First-principles data

Compound  Symmetry  Theory  Remark  Result
V2MnRu2Ir  I4/mmm, #139  r2SCAN  not the ground state  unit cell volume (Z = 4) 328.3 Å³; volume per atom 13.68 Å³
C10H14CuN2O6Se  P-1, #2  r2SCAN+rVV10  -  unit cell volume 631.0 Å³; number of atoms in the cell 68
TaSiC2  R3m, #160  LDA  -  conventional cell volume (hexagonal axes, Z = 3) 143.5 Å³
Te2Se  C2, #5  PBE+D3  -  conventional cell volume (Z = 2) 186.3 Å³
SnAs2Te4  I-4m2  PBEsol  -  unit cell volume (14 atoms) 407.7 Å³
LiAgTaNbTe6  Cm  PBEsol  -  cell volume V (20 atoms) 492.9 Å³
In4GaP5  I-4  PBEsol  -  volume of the conventional unit cell 484.5 Å³; number of atoms in the cell 20
TaSi2  Cmcm, #63  OFR2  -  conventional cell volume 178.3 Å³; number of atoms in the cell 12
Ag3AuS2  R-3m, #166  LAK  -  unit-cell volume (hexagonal axes) 489.3 Å³; number of atoms in the cell 18
KBiZrS4  P-1, #2  r2SCAN+rVV10  -  unit cell volume (Z = 2) 391.7 Å³
K2H2Te  C2/c, #15  HSE06  -  unit-cell volume 556.4 Å³; number of atoms in the cell 20
CsBC7  Amm2, #38  PET-OMAD-S (machine-learned potential)  -  volume of the conventional unit cell (Z = 2) 262.0 Å³
NbMoW2Ru4Co8  I4mm  PBEsol  -  unit cell volume 391.7 Å³; number of formula units Z 2
KSrP  F-43m  PET-OMat-S (machine-learned potential)  -  unit cell volume (12 atoms) 411.1 Å³
awaruite (FeNi3)  -  PBEsol  -  volume of the conventional unit cell (Z = 1) 42.42 Å³
Sc6Cu2O  P2_1/c, #14  r2SCAN  -  unit cell volume 327.4 Å³; number of atoms in the cell 18; volume per atom 18.19 Å³
Zr2TaVN4  P3m1, #156  TPSS  -  unit cell volume 87.09 Å³; number of formula units Z 1; volume per atom 10.89 Å³
CoNi  Pm-3m, #221  PET-OMat-S (machine-learned potential)  -  conventional cell volume 21.89 Å³; number of formula units Z 1
Zn2SeTe  P-4m2, #115  PBEsol  -  cell volume 100.5 Å³; number of formula units Z 1
BaAgAl3  I4mm, #107  r2SCAN  -  unit cell volume (10 atoms) 235.1 Å³; volume per atom 23.51 Å³
SrCuMg30O32  P4/mmm  r2SCAN+U  -  volume of the unit cell (64 atoms) 613.8 Å³
AsAt3  R-3  r2SCAN+D3(BJ)  -  cell volume (hexagonal axes, Z = 6) 958.0 Å³
Zr2N2Te  P6_3/mmc, #194  r2SCAN  -  unit cell volume 167.4 Å³; number of atoms in the cell 10
VFe6Co  I4/mmm, #139  r2SCAN  -  unit cell volume (16 atoms) 188.2 Å³; volume per atom 11.76 Å³